- hexagonal BOI (P6$_3$/m, no. 176): GGA-PBE volume of the conventional unit cell 589.9 Å³, number of atoms in the cell 18
- VFe2B2 (Pmm2): r²SCAN conventional cell volume (10 atoms) 93.00 Å³
- monoclinic Rb$_2$MnSc$_2$S$_6$ (C2/m, no. 12): r²SCAN cell volume (22 atoms) 544.1 Å³
- triclinic Cs$_8$MnAu$_8$I$_{15}$Br$_8$ (P1, no. 1): r2SCAN+rVV10 unit cell volume (Z = 1) 1534 Å³, volume per atom 38.35 Å³
- ZnO: Tersoff (force field) cell volume V 47.17 Å³, number of formula units Z 2, volume per atom 11.79 Å³
- orthorhombic NiPt$_2$Si$_3$ (Pnma, no. 62): r²SCAN cell volume V 335.8 Å³, number of atoms in the cell 24
- monoclinic PtPd$_3$Te$_4$Se$_4$ (Cm, no. 8): r2SCAN+D3(BJ) cell volume 527.3 Å³, number of atoms in the cell 24
- hexagonal DyCdGa (P$\bar{6}$2m, no. 189): r²SCAN unit cell volume (9 atoms) 196.1 Å³, volume per atom 21.79 Å³
- monoclinic CoAgAs (P2$_1$/m, no. 11): r2SCAN+rVV10 cell volume 1139 Å³, number of atoms in the cell 78, volume per atom 14.60 Å³
- RbLiSO (P3m1): GGA-PBEsol volume of the conventional unit cell 177.5 Å³, number of atoms in the cell 8
- tetragonal Pt$_9$Al$_2$Sb (P4/mmm, no. 123): r²SCAN unit cell volume (12 atoms) 184.1 Å³
- tetragonal K$_2$In$_2$PbSn (P4mm, no. 99): HSE volume of the unit cell 207.4 Å³, number of atoms in the cell 6
- orthorhombic HfTa$_3$NbC$_5$ (Imm2, no. 44): GGA-PBE unit-cell volume (Z = 2) 229.2 Å³
- CuAl3P2Se2 (P-4m2): PET-OMAD-S (machine-learned potential) unit-cell volume 166.7 Å³, number of atoms in the cell 8
- Lu3Te2SeH3 (R32): SCAN+rVV10 unit cell volume (hexagonal axes, Z = 3) 458.2 Å³
- NiSnO3 (R-3): WC unit-cell volume (hexagonal axes) 335.4 Å³, number of formula units Z 6, volume per atom 11.18 Å³
- rhombohedral LiSbS$_2$ (R$\bar{3}$m, no. 166): GGA-PBE unit-cell volume (hexagonal axes, Z = 3) 250.2 Å³
- tetragonal Ti$_2$RuPtBi$_2$ (I$\bar{4}$2d, no. 122): r²SCAN volume of the unit cell 496.5 Å³, number of atoms in the cell 24, volume per atom 20.69 Å³
- monoclinic Cu$_2$HgSiTe$_3$S (Cm, no. 8): HSE unit cell volume (Z = 2) 414.6 Å³
- orthorhombic SrPdIn (Pnma, no. 62): GGA-PBEsol cell volume V 288.9 Å³, number of formula units Z 4
- ZrCu2In (Fm-3m): MACE-MPA-0 (machine-learned potential) cell volume (Z = 4) 267.2 Å³
- tetragonal Ag$_2$SiAs$_2$ (I$\bar{4}$2d, no. 122): r2SCAN+rVV10 unit cell volume 406.2 Å³, number of atoms in the cell 20
- monoclinic CaScAlSiO$_6$ (C2, no. 5): r²SCAN unit-cell volume 468.0 Å³, number of formula units Z 4
- rhombohedral BiFeO$_3$: WC volume of the conventional unit cell (hexagonal axes) 363.7 Å³, number of atoms in the cell 30, volume per atom 12.12 Å³